{"formula": "C₂CaN₂S₂", "sg": "C2/c", "xc": "r2SCAN+rVV10", "heat of formation [eV per atom]": -0.54}
{"formula": "ordered Cd₀.₂₅Hg₀.₅Zn₀.₂₅S", "sg": "R3m", "xc": "vdW-DF-cx", "remark": "doubtful: it includes the strain energy of another functional's geometry", "heat of formation [eV per atom]": -0.47}